Simulation summary

Crystal & Space group & Case & experimental value & Theory & Result \\
\hline
BaSn4Te5 & I4/m & temperature: 600 & - & PET-MAD, anharmonic (SCPH), on a structure that the potential relaxed and DFT didn't & F$_{vib}$(600 K, SCPH, MLIP) -280.1 meV/atom; lattice vibrational entropy at T = 600 K (SCPH, ML force field) 693 J/(mol K); minimum T with no imaginary phonon modes (SCPH + MLIP) 430 K \\
rhombohedral LiLa$_2$SbO$_6$ & R$\bar{3}$ & - & - & a learned potential, harmonic, on a structure that the potential relaxed and DFT didn't & upper-to-lower edge frequency ratio of the lowest phonon band gap (machine-learning potential, 1 if no gap) 1.25; zero-point vibrational energy (ZPVE) from a machine-learning interatomic potential 62.6 meV/atom; S$_{vib}$ (298 K, MLIP) 217 J/(mol K) \\
Au$_{2}$PrSi$_{2}$ & #139 & - & - & PBEsol, harmonic, at constant volume & constant-volume heat capacity at 298 K (PBEsol, harmonic approximation) 116.0 J/(mol K) \\
CsCl-type AuLu & - & - & - & PBEsol & directionally averaged linear coefficient of thermal expansion (CTE) at room temperature 12.73 10⁻⁶/K; Grüneisen constant γ at room temperature 2.085; constant-pressure heat capacity at room temperature 51.16 J/(mol K); S at 298.15 K 105.60 J/(mol K) \\
CsCl-type RhIn & Pm$\bar{3}$m & - & - & PBEsol & directionally averaged linear coefficient of thermal expansion (CTE) at room temperature 11.24 10⁻⁶/K; Grüneisen constant γ at room temperature 2.369; constant-pressure heat capacity at room temperature 49.82 J/(mol K); S at 298.15 K 74.40 J/(mol K) \\
rhombohedral CdGeN$_2$ & R$\bar{3}$m & - & - & LDA & frequency of the lowest Γ-point optical mode (negative values denote imaginary frequencies) 84.98 cm⁻¹; directionally averaged linear coefficient of thermal expansion (CTE) at room temperature 10.22 10⁻⁶/K; CTE perpendicular to c at room temperature 9.899 10⁻⁶/K; linear thermal expansion coefficient parallel to the c axis at room temperature 10.87 10⁻⁶/K; Grüneisen constant γ at room temperature 2.027; constant-pressure heat capacity at room temperature 81.28 J/(mol K) \\
rhombohedral TaV$_2$B$_6$ & R$\bar{3}$m & - & - & PBEsol & directionally averaged linear coefficient of thermal expansion (CTE) at room temperature 5.728 10⁻⁶/K; Grüneisen constant γ at room temperature 1.614; constant-pressure heat capacity at room temperature 143.55 J/(mol K); S at 298.15 K 112.14 J/(mol K) \\
α-MoB & - & - & MoB (phase not stated): Sommerfeld coefficient 2.32 mJ/(mol K²) & PBEsol with the coupling to phonons & electronic heat capacity coefficient γ$_{el}$ 2.07 mJ/(mol K²) \\
rhombohedral CsLuS$_2$ & R$\bar{3}$m & - & - & PBEsol & S at 298.15 K 150.32 J/(mol K) \\
tetragonal AlAg & P4/mmm & - & - & PET-OMAD-S (machine-learned potential) & directionally averaged linear coefficient of thermal expansion (CTE) at room temperature 20.41 10⁻⁶/K; Grüneisen constant γ at room temperature 2.491; constant-pressure heat capacity at room temperature 49.34 J/(mol K); S at 298.15 K 73.44 J/(mol K) \\
tetragonal Cs$_3$BiBr$_6$ & P4$_2$/m & - & - & PBEsol, harmonic, at constant volume & constant-volume heat capacity at 298 K (PBEsol, harmonic approximation) 246 J/(mol K) \\
cubic PH$_4$Cl & F$\bar{4}$3m & - & - & a learned potential, harmonic, on a structure that the potential relaxed and DFT didn't & upper-to-lower edge frequency ratio of the lowest phonon band gap (machine-learning potential, 1 if no gap) 1.99; zero-point vibrational energy (ZPVE) from a machine-learning interatomic potential 181.0 meV/atom; S$_{vib}$ (298 K, MLIP) 103.8 J/(mol K) \\
tetragonal LaC$_2$ & - & - & - & PBEsol & frequency of the lowest Γ-point optical mode (negative values denote imaginary frequencies) 289.0 cm⁻¹; directionally averaged linear coefficient of thermal expansion (CTE) at room temperature 9.735 10⁻⁶/K; CTE perpendicular to c at room temperature 13.41 10⁻⁶/K; linear thermal expansion coefficient parallel to the c axis at room temperature 2.390 10⁻⁶/K; Grüneisen constant γ at room temperature 1.439; constant-pressure heat capacity at room temperature 60.24 J/(mol K) \\
3R delafossite YCuO$_2$ & - & - & - & PET-OMAD-S (machine-learned potential) & frequency of the lowest Γ-point optical mode (negative values denote imaginary frequencies) 139.1 cm⁻¹; directionally averaged linear coefficient of thermal expansion (CTE) at room temperature 2.691 10⁻⁶/K; CTE perpendicular to c at room temperature -1.869 10⁻⁶/K; linear thermal expansion coefficient parallel to the c axis at room temperature 11.81 10⁻⁶/K; Grüneisen constant γ at room temperature 0.433; constant-pressure heat capacity at room temperature 81.28 J/(mol K) \\
cubic Lu$_3$PbC & Pm$\bar{3}$m & - & - & PBEsol & frequency of the lowest Γ-point optical mode (negative values denote imaginary frequencies) 87.10 cm⁻¹; directionally averaged linear coefficient of thermal expansion (CTE) at room temperature 9.158 10⁻⁶/K; Grüneisen constant γ at room temperature 1.375; constant-pressure heat capacity at room temperature 116.90 J/(mol K); S at 298.15 K 191.60 J/(mol K) \\
TaAs & Fdd2 & - & - & PBEsol & directionally averaged linear coefficient of thermal expansion (CTE) at room temperature 5.936 10⁻⁶/K; Grüneisen constant γ at room temperature 1.500; constant-pressure heat capacity at room temperature 46.70 J/(mol K); S at 298.15 K 60.64 J/(mol K) \\